Q: What does PBEsol give for tetragonal CaWO4?
A: The volume of the conventional unit cell is 307.0 Å³ and the number of atoms in the cell is 24.

Task: estimate the HSE06 result for ScZr2MgN in P4/mmm.
Answer: volume of the conventional unit cell (Z = 1) 90.72 Å³

Q: What does PBEsol give for CuBiOTe in P4/nmm?
A: The volume of the conventional unit cell (8 atoms) is 152.3 Å³.

Q: What does EAM (force field) give for Pt3CoNi8 in Pmmm?
A: The volume of the conventional unit cell (Z = 1) is 137.9 Å³.

Task: estimate the r2SCAN result for SrS2 in C2/c.
Answer: volume of the conventional unit cell 308.6 Å³ and number of formula units Z 4

Task: estimate the r²SCAN+rVV10 result for Cs2WO3 in Immm.
Answer: volume of the conventional unit cell (Z = 2) 260.8 Å³

Q: What does r2SCAN give for K2ReMnH6 in Fm-3m?
A: The volume of the conventional unit cell (Z = 4) is 466.0 Å³.

Q: What does rVV10 give for WMoO6 in Pm?
A: The volume of the conventional unit cell is 102.9 Å³, the number of formula units Z is 1 and the volume per atom is 12.86 Å³.

Task: estimate the r2SCAN result for BaMgGe in P4/nmm.
Answer: volume of the conventional unit cell 172.5 Å³ and number of atoms in the cell 6

Q: What does r2SCAN give for Cs2SnGe3O9 in P63/m?
A: The volume of the conventional unit cell (30 atoms) is 487.2 Å³.

Task: estimate the PBEsol result for AgSn2 in Fm-3m.
Answer: volume of the conventional unit cell (12 atoms) 297.8 Å³ and volume per atom 24.81 Å³

Task: estimate the r²SCAN+rVV10 result for NbS3-HP in P21/m.
Answer: volume of the conventional unit cell (24 atoms) 452.6 Å³ and volume per atom 18.86 Å³